DFT results

a-Si$_{0.6}$Al$_{0.29}$Zn$_{0.11}$O$_{1.745}$ was studied in r2SCAN (remark: a learned potential made the glass), where its static dielectric constant equals 5.590.

a-Sn$_{0.54}$Zn$_{0.37}$In$_{0.09}$O$_{1.58}$ was studied in r2SCAN (remark: a learned potential made the glass), where its static dielectric constant equals 14.731.

a-SiBO$_x$N$_y$ (Si:B = 81:19, O:N = 93:7) was studied in r2SCAN (remark: a learned potential made the glass), where its static dielectric constant equals 3.901.

Within r2SCAN, a-Y$_{0.9}$Hf$_{0.05}$Ta$_{0.05}$O$_{1.575}$ (remark: a learned potential made the glass) is found to have a static dielectric constant of 18.575.

a-Ti$_{0.41}$W$_{0.24}$Nb$_{0.19}$Zn$_{0.16}$O$_{2.175}$ was studied in r2SCAN (remark: a learned potential made the glass), where its static dielectric constant equals 20.856.

Within r2SCAN, a-Al$_{0.51}$Ti$_{0.49}$O$_{1.745}$ (remark: a learned potential made the glass) is found to have a static dielectric constant of 16.867.

a-Ge$_{0.16}$Sb$_{0.07}$Te$_{0.07}$Se$_{0.7}$ was studied in r2SCAN (remark: a learned potential made the glass), where its static dielectric constant equals 11.174.

Within r2SCAN, a-Si$_{0.56}$Al$_{0.17}$Ge$_{0.16}$Zr$_{0.11}$O$_{1.915}$ (remark: a learned potential made the glass) is found to have a static dielectric constant of 6.492.

amorphous Sn80Si20 oxide was studied in r2SCAN (remark: a learned potential made the glass), where its static dielectric constant equals 12.257.

a-Ga$_{0.71}$Al$_{0.21}$Zn$_{0.08}$O$_{1.46}$ was studied in r2SCAN (remark: a learned potential made the glass), where its static dielectric constant equals 10.978.

a-Hf$_{0.8}$Si$_{0.2}$O$_2$ was studied in r2SCAN (remark: a learned potential made the glass), where its static dielectric constant equals 15.021.

a-Si$_{0.62}$Al$_{0.31}$Ge$_{0.07}$O$_{1.845}$ was studied in r2SCAN (remark: a learned potential made the glass), where its static dielectric constant equals 5.003.

Within r2SCAN, a-Si$_{0.76}$Y$_{0.24}$O$_{1.88}$ (remark: a learned potential made the glass) is found to have a static dielectric constant of 6.743.

Within r2SCAN, a-Si-H (42 at.% H, balance Si, mass density 1.776 g cm⁻³) (remark: a learned potential made the glass) is found to have a static dielectric constant of 9.29.

a-Zn$_{0.41}$In$_{0.38}$Sn$_{0.21}$O$_{1.4}$ was studied in r2SCAN (remark: a learned potential made the glass), where its static dielectric constant equals 16.590.